Computed values

We ran r2SCAN+rVV10 on AlCuP₄ in P4₁ and found that its density is 3.16 g/cm³, its energy above competing phases is 25 meV/atom and its cohesive energy is 4.00 eV/atom.

When amorphous Si₂₈Te₇₂ is calculated with r2SCAN+rVV10 (remark: a learned potential made the glass), the harmonic heat capacity (500 K) is 0.243 J/(g K) and the harmonic heat capacity (600 K) is 0.245 J/(g K).

When a lithium-on-zinc substitution (LiZn) in B3 zinc oxide is calculated with DD-RSH-CAM (remark: further charges may be stable), the transition level above valence band (0/-1) is 1.27 eV and the transition level below conduction band (0/-1) is 2.46 eV. Experimentally, ZnO (P63mc) has a defect level above the valence band of 700 meV (for Li, deep acceptor, from zero-phonon energy via Huang-Rhys analysis, photoluminescence) and a defect level above the valence band of 300 meV (for Li, acceptor, Zn site).

When the (001) surface plane of cotunnite-type manganese(II) fluoride (t_film = 10.3 Å) is calculated with DFT (PBEsol) (remark: not the ground state), the largest spin moment on one atom is 4.310 μB.